Simulation summary

## InGeTaO6 [P-31c, #163]
r2SCAN results
unit-cell volume: 204.5 Å³
number of formula units Z: 2

## NbTiCaBaO6 [Pmmm, #47]
MACE-MPA-0 (machine-learned potential) results
unit-cell volume: 131.2 Å³
number of formula units Z: 1

## Ga8Pt4Li [Pm-3m, #221]
r2SCAN results
unit-cell volume: 213.1 Å³
number of formula units Z: 1

## Co4Fe [I4/m, #87]
HSE06 results
unit-cell volume: 118.6 Å³
number of formula units Z: 2

## manganese orthosilicate [Pnma, #62]
PBE+U results
unit-cell volume (Z = 4): 339.6 Å³

## Ba2RbPCl2 [P-6m2, #187]
PBE results
unit-cell volume (6 atoms): 219.6 Å³

## Cs2P3 [Fmmm, #69]
r²SCAN+rVV10 results
unit-cell volume (Z = 8): 1401 Å³

## Au3Pd2La2 [C2/m, #12]
PET-OMAD-S (machine-learned potential) results
unit-cell volume: 295.7 Å³
number of formula units Z: 2

## cesium hexafluoroantimonate [P63mc, #186]
HSE06 results
unit-cell volume (Z = 2): 421.0 Å³
volume per atom: 26.31 Å³

## Zn5Pd5Ca2 [Pmmm, #47]
r2SCAN results
unit-cell volume (Z = 1): 208.1 Å³
volume per atom: 17.34 Å³

## BiAlMgTe [R3m, #160]
r²SCAN+rVV10 results
unit-cell volume (hexagonal axes, 12 atoms): 390.8 Å³

## Mg2SiGeO6 [C2/m, #12]
MACE-MPA-0 (machine-learned potential) results
unit-cell volume: 178.5 Å³
number of formula units Z: 2
volume per atom: 8.925 Å³

## Ga2PdHf [P4/mmm, #123]
PBEsol results
unit-cell volume (4 atoms): 64.54 Å³

## tetragonal scheelite bismuth vanadate [I41/a, #88]
r²SCAN0 results
unit-cell volume: 299.0 Å³
number of formula units Z: 4

## WGa2B2 [Imm2]
PET-OMat-S (machine-learned potential) results
unit-cell volume (Z = 2): 127.4 Å³
volume per atom: 12.74 Å³

## NiPt4Fe4 [I4/mmm, #139]
EAM (force field) results
unit-cell volume (Z = 2): 224.7 Å³

## ordered Mg0.25Zn0.75Te [P3m1, #156]
PBEsol results
unit-cell volume: 233.5 Å³
number of atoms in the cell: 8
volume per atom: 29.19 Å³

## Cs2Ge2Br3I3 [Cm, #8]
PBEsol results
unit-cell volume: 750.2 Å³
number of atoms in the cell: 20
volume per atom: 37.51 Å³

## disilicon dinitride oxide [Cmc21, #36]
LDA results
unit-cell volume (20 atoms): 235.0 Å³

## HfNH [F-43m, #216]
SevenNet-0 (machine-learned potential) results
unit-cell volume (12 atoms): 125.0 Å³

## AlInS3 [P61, #169]
HSE06 results
unit-cell volume: 754.2 Å³
number of formula units Z: 6

## SrPbGe2O6 [P4/mmm, #123]
SevenNet-0 (machine-learned potential) results
unit-cell volume (10 atoms): 116.7 Å³

## B3AlP3As [Amm2, #38]
r2SCAN results
unit-cell volume: 230.5 Å³
number of atoms in the cell: 16

## IrRh2ScB [P4/mmm, #123]
r2SCAN results
unit-cell volume (Z = 1): 68.90 Å³
volume per atom: 13.78 Å³

## Si2GeO6 [C2]
r2SCAN results
unit-cell volume: 233.1 Å³
number of atoms in the cell: 18

## In4Cu3Sr8N5 [Immm, #71]
r2SCAN results
unit-cell volume: 896.4 Å³
number of formula units Z: 2

## MgCd4Te5 [Imm2]
PBE results
unit-cell volume: 717.5 Å³
number of formula units Z: 2
volume per atom: 35.88 Å³

## Cu4Ru [I4/mmm, #139]
PBEsol results
unit-cell volume: 118.1 Å³
number of formula units Z: 2
volume per atom: 11.81 Å³

## BaAu2 [P6/mmm]
PBE results
unit-cell volume: 87.36 Å³
number of atoms in the cell: 3
volume per atom: 29.12 Å³

## Zn2SrK2Se3S [P-1, #2]
PBEsol results
remark: doubtful: it relaxed to a cell whose proportions differ from the given one's by over 8%
unit-cell volume (18 atoms): 482.0 Å³

## Zn3SSeTe [Imm2, #44]
PET-MAD-S 1.6 (machine-learned potential) results
unit-cell volume (Z = 2): 281.5 Å³

## Bi23LuGe2O40 [P1, #1]
r²SCANh results
unit-cell volume: 1049 Å³
number of formula units Z: 1